DFT results

With r2SCAN, we obtain for Y$_{3}$Pt$_{5}$ (No. 65) an energy above hull of 107 meV/atom, a cohesive energy of 6.24 eV/atom, a states at Fermi level of 0.31 per eV per atom, an unenhanced Sommerfeld coefficient of 5.76 mJ/(mol K²), a density of 13.27 g/cm³ and a formation energy with spin-orbit coupling of -1.088 eV/atom.